Calculated properties

monoclinic ZrTe<sub>2</sub> (zirconium telluride) (space group #11) | r2SCAN | calculated band gap: 0.27 eV
ZnIn2CrO6 (space group P1), at 300 K | r²SCAN+U | lattice heat conductivity: 5.2 W m⁻¹ K⁻¹ | κ<sub>L</sub> (isotopically pure): 5.2 W m⁻¹ K⁻¹ | lattice thermal conductivity of a polycrystal with 100 nm grains: 3.4 W m⁻¹ K⁻¹ | phonon thermal diffusivity: 1.8 mm²/s | C<sub>V</sub>/V: 2.87 MJ/(m³ K) | heat-capacity-weighted anharmonic phonon linewidth as a percentage of frequency: 2.5
trigonal NaTlSO<sub>4</sub> (space group #159) | r2SCAN (remark: has imaginary modes) | softest phonon mode frequency (negative if unstable): -13 1/cm | highest lattice vibrational frequency: 1160 1/cm | highest long-wavelength LO phonon frequency ω<sub>LO</sub>: 1160 1/cm
orthorhombic Sc-Ru-Al compound ScRu<sub>2</sub>Al (space group #44), 99Ru Mössbauer parameters | r2SCAN | average isomer shift relative to Ru metal: -0.21 mm/s
monoclinic La<sub>2</sub>CuPtO<sub>6</sub> (lanthanum copper platinum oxide) (space group #12) | r2SCAN | Cu–O nearest-neighbor distance: 1.96 Å | Pt–O nearest-neighbor distance: 2.03 Å | La–O nearest-neighbor distance: 2.36 Å
hexagonal AlSe (aluminum selenide) (space group #194), electrons in the conduction band | r²SCAN + spin-orbit coupling | Seebeck coefficient S at T = 600 K and doping concentration 1e+18 cm⁻³: -622 μV K⁻¹ | Seebeck coefficient S at T = 600 K and doping concentration 1e+19 cm⁻³: -424 μV K⁻¹ | Seebeck coefficient S at T = 600 K and doping concentration 1e+20 cm⁻³: -234 μV K⁻¹ | Seebeck coefficient S at T = 600 K and doping concentration 1e+21 cm⁻³: -82 μV K⁻¹
orthorhombic CsGdBeS<sub>3</sub> (cesium gadolinium beryllium sulfide) (space group #63) | r²SCAN+rVV10 | T<sub>N</sub>: 4.1 K | T<sub>MF</sub>: 10 K | asymptotic Curie temperature: -9.7 K | magnon bandwidth: 0.74 meV | maximum spin wave speed c<sub>max</sub>: 0.43 km s⁻¹
CsAcTa2O7 (space group P4/mmm) | r²SCAN shifted to the HSE06 gap | ordinary index n<sub>o</sub> at 589 nm (E ⊥ c): 1.97 | index of refraction for c-polarized light (589 nm): 2.02
Bi4As2O3 (space group P-3m1) | rVV10 | cell volume per atom: 21.6 Å³ per atom
tetragonal NbO (niobium oxide) (space group #119) | rSCAN (remark: doubtful: it includes the strain energy of another functional's geometry) | ΔH<sub>f</sub>: -1.69 eV/atom [lab value: NbO (Pm-3m): formation enthalpy -405.8 kJ/mol (298 K)]
monoclinic Na<sub>4</sub>BiInO<sub>6</sub> (sodium bismuth indium oxide) (space group #5) | r2SCAN | E_above_hull: 0.0 meV per atom | cohesive energy per atom: 3.84 eV/atom | volumetric mass density: 5.61 g/cm^3 | DFT+SOC formation energy: -1.629 eV/atom
orthorhombic YHfPt<sub>4</sub>Si<sub>2</sub> (yttrium hafnium platinum silicide) (space group #38) | r2SCAN | DOS(E<sub>F</sub>): 0.28 per eV per atom
orthorhombic AuScSnSe<sub>3</sub> (gold scandium tin selenide) (space group #62) | r²SCAN+rVV10 | average Bader volume of Au: 25.7 Å³ | average Bader volume of Sc: 11.0 Å³ | average Bader volume of Sn: 21.6 Å³ | average Bader volume of Se: 29.5 Å³
tetragonal Ta-Co-Al compound TaCo<sub>2</sub>Al (space group #123) | PBEsol | stiffness matrix element C13: 161.2 GPa | stiffness matrix element C33: 330.3 GPa | stiffness matrix element C44: 127.2 GPa | isotropic Poisson ratio (VRH): 0.299 | longitudinal acoustic velocity (polycrystalline average): 5.694 km s⁻¹ | aggregate shear-wave velocity V<sub>S</sub>: 3.051 km s⁻¹
monoclinic ZrO<sub>2</sub> (space group #14), Cl<sub>O</sub>–Si<sub>Zr</sub> pair | HSE06 (remark: the host may rearrange around Cl_O–Si_Zr(+3)) | binding energy (Cl<sub>O</sub><sup>••</sup> + Si<sub>Zr</sub><sup>•</sup> -> (Cl<sub>O</sub>-Si<sub>Zr</sub>)<sup>•••</sup>, positive if bound): 1.38 eV
monoclinic Y-Mg-Ni compound YMg<sub>3</sub>Ni (space group #11) | r2SCAN | DOS(E<sub>F</sub>): 0.42 per eV per atom